DFT results

Q: What does r2SCAN meta-GGA give for orthorhombic Ag2Br2F [Pnma, No. 62]?
A: The plasma frequency is 1.80 eV, the rms Fermi velocity is 1.96 ×10⁵ m/s, the resistivity times mean free path is 36.7 ×10⁻¹⁶ Ω m², the lowest plasma frequency is 0.92 eV, the highest plasma frequency is 2.41 eV and the resistivity times mean free path along best axis is 26.7 ×10⁻¹⁶ Ω m².

Q: What does r2SCAN meta-GGA give for tetragonal MgPd7Sb2As2 [I4/mmm, No. 139]?
A: The plasma frequency is 4.21 eV, the rms Fermi velocity is 5.54 ×10⁵ m/s, the resistivity times mean free path is 17.0 ×10⁻¹⁶ Ω m², the lowest plasma frequency is 3.29 eV, the highest plasma frequency is 4.59 eV and the resistivity times mean free path along best axis is 14.6 ×10⁻¹⁶ Ω m².

Task: estimate the r2SCAN meta-GGA result for orthorhombic VCoB [Cmcm, No. 63].
Answer: plasma frequency 4.29 eV, rms Fermi velocity 3.28 ×10⁵ m/s, resistivity times mean free path 9.74 ×10⁻¹⁶ Ω m², lowest plasma frequency 3.59 eV, highest plasma frequency 4.64 eV and resistivity times mean free path along best axis 8.38 ×10⁻¹⁶ Ω m²

Q: What does r2SCAN meta-GGA give for hexagonal Zr3MnAl3Ge2 [P-62m, No. 189]?
A: The plasma frequency is 1.81 eV, the rms Fermi velocity is 2.36 ×10⁵ m/s, the resistivity times mean free path is 38.9 ×10⁻¹⁶ Ω m², the lowest plasma frequency is 1.62 eV, the highest plasma frequency is 2.13 eV and the resistivity times mean free path along best axis is 27.4 ×10⁻¹⁶ Ω m².

Q: What does r2SCAN meta-GGA give for BaLa3 [P4/mmm]?
A: The plasma frequency is 2.41 eV, the rms Fermi velocity is 3.16 ×10⁵ m/s, the resistivity times mean free path is 29.0 ×10⁻¹⁶ Ω m², the lowest plasma frequency is 1.91 eV, the highest plasma frequency is 2.62 eV and the resistivity times mean free path along best axis is 25.6 ×10⁻¹⁶ Ω m².

Task: estimate the r2SCAN meta-GGA result for rhombohedral Sc4Ir2Au [R-3m, No. 166].
Answer: plasma frequency 3.78 eV, rms Fermi velocity 4.84 ×10⁵ m/s, resistivity times mean free path 17.2 ×10⁻¹⁶ Ω m², lowest plasma frequency 3.65 eV, highest plasma frequency 3.85 eV and resistivity times mean free path along best axis 16.7 ×10⁻¹⁶ Ω m²

Q: What does r2SCAN meta-GGA give for orthorhombic V6Mn5Ir [Immm, No. 71]?
A: The plasma frequency is 3.93 eV, the rms Fermi velocity is 4.02 ×10⁵ m/s, the resistivity times mean free path is 14.2 ×10⁻¹⁶ Ω m², the lowest plasma frequency is 3.82 eV, the highest plasma frequency is 4.10 eV and the resistivity times mean free path along best axis is 12.3 ×10⁻¹⁶ Ω m².

Task: estimate the r2SCAN meta-GGA result for rhombohedral Y8P3NS4 [R-3m, No. 166].
Answer: plasma frequency 3.81 eV, rms Fermi velocity 6.79 ×10⁵ m/s, resistivity times mean free path 24.2 ×10⁻¹⁶ Ω m², lowest plasma frequency 3.49 eV, highest plasma frequency 3.96 eV and resistivity times mean free path along best axis 22.8 ×10⁻¹⁶ Ω m²

Task: estimate the r2SCAN meta-GGA result for Ti2Mn4Ga3C3 [C2/c].
Answer: plasma frequency 2.74 eV, rms Fermi velocity 2.74 ×10⁵ m/s, resistivity times mean free path 19.9 ×10⁻¹⁶ Ω m², lowest plasma frequency 1.81 eV, highest plasma frequency 3.12 eV and resistivity times mean free path along best axis 16.2 ×10⁻¹⁶ Ω m²

Q: What does r2SCAN meta-GGA give for hexagonal Nb4GaC2Sb [P-6m2, No. 187]?
A: The plasma frequency is 4.27 eV, the rms Fermi velocity is 5.59 ×10⁵ m/s, the resistivity times mean free path is 16.2 ×10⁻¹⁶ Ω m², the lowest plasma frequency is 2.55 eV, the highest plasma frequency is 4.90 eV and the resistivity times mean free path along best axis is 12.8 ×10⁻¹⁶ Ω m².

Task: estimate the r2SCAN meta-GGA result for orthorhombic Mg2Pd2Zn [Immm, No. 71].
Answer: plasma frequency 6.68 eV, rms Fermi velocity 9.53 ×10⁵ m/s, resistivity times mean free path 11.5 ×10⁻¹⁶ Ω m², lowest plasma frequency 5.24 eV, highest plasma frequency 7.90 eV and resistivity times mean free path along best axis 8.55 ×10⁻¹⁶ Ω m²

Q: What does r2SCAN meta-GGA give for hexagonal LuCd2 [P6/mmm, No. 191]?
A: The plasma frequency is 6.03 eV, the rms Fermi velocity is 7.47 ×10⁵ m/s, the resistivity times mean free path is 10.7 ×10⁻¹⁶ Ω m², the lowest plasma frequency is 5.39 eV, the highest plasma frequency is 7.13 eV and the resistivity times mean free path along best axis is 7.79 ×10⁻¹⁶ Ω m².

Task: estimate the r2SCAN meta-GGA result for tetragonal HfZrPd4Zn2 [P4/mmm, No. 123].
Answer: plasma frequency 5.20 eV, rms Fermi velocity 5.59 ×10⁵ m/s, resistivity times mean free path 10.6 ×10⁻¹⁶ Ω m², lowest plasma frequency 5.18 eV, highest plasma frequency 5.21 eV and resistivity times mean free path along best axis 10.5 ×10⁻¹⁶ Ω m²

Task: estimate the r2SCAN meta-GGA result for Y2CoSi2 [C2/m].
Answer: plasma frequency 2.26 eV, rms Fermi velocity 2.66 ×10⁵ m/s, resistivity times mean free path 29.2 ×10⁻¹⁶ Ω m², lowest plasma frequency 1.89 eV, highest plasma frequency 2.46 eV and resistivity times mean free path along best axis 24.0 ×10⁻¹⁶ Ω m²

Task: estimate the r2SCAN meta-GGA result for orthorhombic SrCaSn3 [Cmcm, No. 63].
Answer: plasma frequency 3.04 eV, rms Fermi velocity 6.51 ×10⁵ m/s, resistivity times mean free path 36.1 ×10⁻¹⁶ Ω m², lowest plasma frequency 1.88 eV, highest plasma frequency 3.48 eV and resistivity times mean free path along best axis 27.1 ×10⁻¹⁶ Ω m²

Task: estimate the r2SCAN meta-GGA result for orthorhombic CaMg3Ga2 [Immm, No. 71].
Answer: plasma frequency 3.83 eV, rms Fermi velocity 6.52 ×10⁵ m/s, resistivity times mean free path 22.9 ×10⁻¹⁶ Ω m², lowest plasma frequency 3.18 eV, highest plasma frequency 4.29 eV and resistivity times mean free path along best axis 17.9 ×10⁻¹⁶ Ω m²

Task: estimate the r2SCAN meta-GGA result for CaLaRu2Si2 [P4mm].
Answer: plasma frequency 2.85 eV, rms Fermi velocity 3.32 ×10⁵ m/s, resistivity times mean free path 21.8 ×10⁻¹⁶ Ω m², lowest plasma frequency 2.81 eV, highest plasma frequency 2.92 eV and resistivity times mean free path along best axis 20.5 ×10⁻¹⁶ Ω m²

Q: What does r²SCAN+rVV10 give for monoclinic NaPu5Cl12 [C2/m, No. 12]?
A: The plasma frequency is 0.40 eV, the rms Fermi velocity is 0.45 ×10⁵ m/s, the resistivity times mean free path is 155 ×10⁻¹⁶ Ω m², the lowest plasma frequency is 0.24 eV, the highest plasma frequency is 0.52 eV and the resistivity times mean free path along best axis is 103 ×10⁻¹⁶ Ω m².

Task: estimate the r2SCAN meta-GGA result for tetragonal Hf5Rh3 [P4/mmm, No. 123].
Answer: plasma frequency 4.11 eV, rms Fermi velocity 4.21 ×10⁵ m/s, resistivity times mean free path 13.1 ×10⁻¹⁶ Ω m², lowest plasma frequency 2.76 eV, highest plasma frequency 4.64 eV and resistivity times mean free path along best axis 10.6 ×10⁻¹⁶ Ω m²

Task: estimate the r2SCAN meta-GGA result for Hf4Nb2Al3C3 [C2/c].
Answer: plasma frequency 2.87 eV, rms Fermi velocity 3.92 ×10⁵ m/s, resistivity times mean free path 25.4 ×10⁻¹⁶ Ω m², lowest plasma frequency 2.65 eV, highest plasma frequency 3.04 eV and resistivity times mean free path along best axis 23.6 ×10⁻¹⁶ Ω m²

Task: estimate the r2SCAN meta-GGA result for tetragonal MgPd7Te2 [I4/mmm, No. 139].
Answer: plasma frequency 3.51 eV, rms Fermi velocity 4.25 ×10⁵ m/s, resistivity times mean free path 19.6 ×10⁻¹⁶ Ω m², lowest plasma frequency 3.41 eV, highest plasma frequency 3.72 eV and resistivity times mean free path along best axis 18.7 ×10⁻¹⁶ Ω m²

Task: estimate the r2SCAN meta-GGA result for monoclinic Sc2AlGe2 [C2/m, No. 12].
Answer: plasma frequency 2.92 eV, rms Fermi velocity 4.34 ×10⁵ m/s, resistivity times mean free path 26.3 ×10⁻¹⁶ Ω m², lowest plasma frequency 2.50 eV, highest plasma frequency 3.49 eV and resistivity times mean free path along best axis 18.3 ×10⁻¹⁶ Ω m²

Q: What does r2SCAN meta-GGA give for monoclinic Sr2CaNbO6 [P21/c, No. 14]?
A: The plasma frequency is 0.58 eV, the rms Fermi velocity is 0.77 ×10⁵ m/s, the resistivity times mean free path is 118 ×10⁻¹⁶ Ω m², the lowest plasma frequency is 0.51 eV, the highest plasma frequency is 0.62 eV and the resistivity times mean free path along best axis is 105 ×10⁻¹⁶ Ω m².

Task: estimate the r2SCAN meta-GGA result for tetragonal VNi2Ir [I-4m2, No. 119].
Answer: plasma frequency 4.25 eV, rms Fermi velocity 3.31 ×10⁵ m/s, resistivity times mean free path 10.4 ×10⁻¹⁶ Ω m², lowest plasma frequency 3.85 eV, highest plasma frequency 4.94 eV and resistivity times mean free path along best axis 7.53 ×10⁻¹⁶ Ω m²